Simulation summary

PbSeSn4Te4 (Cm, No. 8); HSE06 hybrid DFT; cell volume (20 atoms) 641.5 Å³; volume per atom 32.08 Å³
majindeite (Mg2Mo3O8); HISS (remark: doubtful: the cells may differ in a second way, such as a distortion that only some of them made, so their differences needn't come from the stated change); cell volume (26 atoms) 291.0 Å³
Cd3Pt5 (P4/mmm, No. 123); r2SCAN meta-GGA; cell volume 132.4 Å³; number of atoms in the cell 8
Bi2Te3 (Imm2); DFT (PBEsol); cell volume (10 atoms) 345.7 Å³; volume per atom 34.57 Å³
TbRu2B2 (I4/mmm); r2SCAN meta-GGA; cell volume (10 atoms) 147.1 Å³; volume per atom 14.71 Å³
O7Pb2Sb2 (Ima2, No. 46); r2SCAN meta-GGA; cell volume (Z = 4) 620.8 Å³
Co3FeScZr3 (C2/c, No. 15); MACE-MPA-0 (machine-learned potential); cell volume (32 atoms) 510.6 Å³
Y(BF4)F2 (I-4); r2SCAN meta-GGA; cell volume (16 atoms) 215.4 Å³
Hf2NaO6Sc (I-42m, No. 121); MACE-MPA-0 (machine-learned potential); cell volume 251.5 Å³; number of formula units Z 2; volume per atom 12.57 Å³
PbPd4 (R-3m, No. 166); r2SCAN meta-GGA; cell volume (hexagonal axes, Z = 12) 988.8 Å³
SnTe2 (Fd-3m); DFT (PBE); cell volume (48 atoms) 1622 Å³
La3SSe2Te3Tl3 (Cm, No. 8); r2SCAN meta-GGA; cell volume 836.0 Å³; number of atoms in the cell 24
HgS3Zn2 (I2_12_12_1, No. 24); r2SCAN meta-GGA; cell volume 466.0 Å³; number of formula units Z 4
Ba4MgSe5 (R-3m, No. 166); mBEEF; cell volume (hexagonal axes, 30 atoms) 1000 Å³
RhScTi (P4/nmm, No. 129); DFT-LDA; cell volume 100.1 Å³; number of atoms in the cell 6
O6PbSn3 (R3, No. 146); SevenNet-0 (machine-learned potential); cell volume (hexagonal axes, 30 atoms) 571.9 Å³; volume per atom 19.06 Å³
AgF2 (Cmce, No. 64); rVV10; cell volume (12 atoms) 173.3 Å³
Ir2Se3Te3V (Cm, No. 8); SevenNet-0 (machine-learned potential); cell volume (18 atoms) 406.7 Å³
Ni3Si (Fm-3m, No. 225); SCAN+rVV10; cell volume 165.2 Å³; number of atoms in the cell 16; volume per atom 10.32 Å³
BaSr3O2I4 (Cm); MACE-MPA-0 (machine-learned potential); cell volume (20 atoms) 679.8 Å³
KPSr (P4/nmm, No. 129); r2SCAN meta-GGA; cell volume (6 atoms) 215.7 Å³
ZnZr3 (Pmm2); PET-OMat-S (machine-learned potential); cell volume (Z = 1) 84.39 Å³
Au3Cu2V (P4/mmm, No. 123); PET-MAD-S 1.6 (machine-learned potential) (remark: not the ground state); cell volume (6 atoms) 88.79 Å³; volume per atom 14.80 Å³
AsInN2 (P-4m2, No. 115); LAK; cell volume 60.99 Å³; number of atoms in the cell 4